DFT results

crystal & method & result \\
\hline
copper dialuminide (211) (I4/mcm)/gallium phosphide (110) (F-43m) interface, fit 2 & r²SCAN+rVV10 & closest atomic contact across the interface 2.34 angstrom; dipole-induced potential shift at the interface -0.573 eV \\
yttrium dodecaboride (111) (Fm-3m)/lanthanum oxyorthosilicate (010) (P21/c) interface & r²SCAN+rVV10 & closest atomic contact across the interface 1.38 angstrom; dipole-induced potential shift at the interface 1.32 eV \\
tungsten(110) (Im-3m)/scandium phosphate (110) (I41/amd) interface & r²SCAN+rVV10 & closest atomic contact across the interface 2.13 angstrom; dipole-induced potential shift at the interface 0.651 eV \\
Pd2B(110) (Pnnm)/KAs(001) (P212121) interface & r²SCAN+rVV10 & closest atomic contact across the interface 2.53 angstrom; dipole-induced potential shift at the interface 2.79 eV \\
platinum silicide (101) (Pnma)/lanthanum aluminate (110) (Pm-3m) interface & r²SCAN+rVV10 & closest atomic contact across the interface 1.70 angstrom; dipole-induced potential shift at the interface 1.37 eV \\
dicobalt silicide (101) (Pnma)/potassium telluride (110) (Fm-3m) interface, fit 2 & r²SCAN+rVV10 & closest atomic contact across the interface 2.46 angstrom; dipole-induced potential shift at the interface 2.96 eV \\
I41md TaP(001) on P-421c Pd4S(001) & r²SCAN+rVV10 & closest atomic contact across the interface 2.60 angstrom \\
Ni3Ge(100) (Pm-3m)/Gd3GaO6(110) (Cmc21) interface & r²SCAN+rVV10 & closest atomic contact across the interface 1.96 angstrom; dipole-induced potential shift at the interface 2.13 eV \\
ruthenium aluminide (110) (Pm-3m)/cadmium tin phosphide (110) (I-42d) interface & r²SCAN+rVV10 & closest atomic contact across the interface 2.23 angstrom; dipole-induced potential shift at the interface 0.17 eV \\
tin(110) (I41/amd)/SrCaSi(001) (Pnma) interface & r²SCAN+rVV10 & closest atomic contact across the interface 2.59 angstrom; dipole-induced potential shift at the interface 2.07 eV \\
ytterbium(111) (Fm-3m)/Bi2Te2Se(0001) (R-3m) interface & r²SCAN+rVV10 & closest atomic contact across the interface 3.02 angstrom; dipole-induced potential shift at the interface -1.16 eV \\
titanium(0001) (P63/mmc)/scandium aluminate (110) (Pnma) interface & r²SCAN+rVV10 & closest atomic contact across the interface 1.92 angstrom; dipole-induced potential shift at the interface 0.619 eV \\
dicobalt silicide (100) (Pnma)/copper aluminum ditelluride (110) (I-42d) interface & r²SCAN+rVV10 & closest atomic contact across the interface 2.37 angstrom; dipole-induced potential shift at the interface -0.787 eV \\
I-42d SiO2(110) on P-421m BaTe3(001) & r²SCAN+rVV10 & closest atomic contact across the interface 2.36 angstrom \\
Ca2Ga2O5(010) (Ima2)/silica(10-10) (P3221) interface & r²SCAN+rVV10 & closest atomic contact across the interface 1.61 angstrom \\
tantalum disulfide (0001) (P63/mmc)/cuprous oxide (111) (Pn-3m) interface & r²SCAN+rVV10 & closest atomic contact across the interface 2.22 angstrom; dipole-induced potential shift at the interface 1.34 eV \\
scandium diboride (10-11) (P6/mmm)/rubidium tetrachlorozincate (010) (Pnma) interface & r²SCAN+rVV10 & closest atomic contact across the interface 2.07 angstrom; dipole-induced potential shift at the interface 0.723 eV \\
nickel monosilicide (001) (Pnma)/indium oxide (100) (Ia-3) interface & r²SCAN+rVV10 & closest atomic contact across the interface 1.62 angstrom \\
Ga2AsP(001) (P-4m2) [zincblende (100)]/beryllium telluride (100) (F-43m) interface, fit 2 & r²SCAN+rVV10 & minimum atom–atom separation across the interface 2.18 angstrom \\
Fm-3m ScB12(110) on R-3 BiI3(01-12) & r²SCAN+rVV10 & closest atomic contact across the interface 2.23 angstrom; dipole-induced potential shift at the interface -1.11 eV \\
niobium nitride (10-10) (P-6m2)/strontium oxide (100) (Fm-3m) interface & r²SCAN+rVV10 & closest atomic contact across the interface 2.85 angstrom; dipole-induced potential shift at the interface 1.63 eV \\
indium(001) (I4/mmm)/niobium arsenide (001) (I41md) interface, fit 2 & r²SCAN+rVV10 & closest atomic contact across the interface 2.83 angstrom \\
Fm-3m Al(100) on P4/nmm AcOCl(001) & r²SCAN+rVV10 & closest atomic contact across the interface 3.25 angstrom; dipole-induced potential shift at the interface 0.175 eV \\
molybdenum phosphide (10-11) (P-6m2)/Cu2HgSiSe4(110) (Pmn21) interface & r²SCAN+rVV10 & closest atomic contact across the interface 2.25 angstrom; dipole-induced potential shift at the interface -0.10 eV \\
P-3m1 MgBe2N2(0001) on Fd-3m Si(111) & r²SCAN+rVV10 & closest atomic contact across the interface 1.81 angstrom \\
Pm-3m Ti3AlC(100) on Pnma YF3(010) & r²SCAN+rVV10 & closest atomic contact across the interface 2.11 angstrom; dipole-induced potential shift at the interface 0.36 eV \\
titanium monosilicide (001) (Pnma)/barium zinc oxysulfide (010) (Cmcm) interface & r²SCAN+rVV10 & closest atomic contact across the interface 2.40 angstrom; dipole-induced potential shift at the interface 0.41 eV \\
PaAs(100) (Fm-3m)/InGaAs2(001) (P-4m2) [zincblende (100)] interface & r²SCAN+rVV10 & closest atomic contact across the interface 2.88 angstrom; dipole-induced potential shift at the interface -0.978 eV \\
vanadium(100) (Im-3m)/Cu2ZnSiTe4(001) (I-42m) interface & r²SCAN+rVV10 & closest atomic contact across the interface 2.62 angstrom; dipole-induced potential shift at the interface -0.63 eV \\
titanium(10-10) (P63/mmc)/barium chloride (101) (Pnma) interface & r²SCAN+rVV10 & closest atomic contact across the interface 2.51 angstrom; dipole-induced potential shift at the interface 0.258 eV \\
TbMg(110) (Pm-3m)/calcium fluoride (110) (Fm-3m) interface & r²SCAN+rVV10 & closest atomic contact across the interface 2.38 angstrom; dipole-induced potential shift at the interface 2.89 eV \\
R-3m Sb(0001) on Fd-3m Si(111) & r²SCAN+rVV10 & closest atomic contact across the interface 2.63 angstrom \\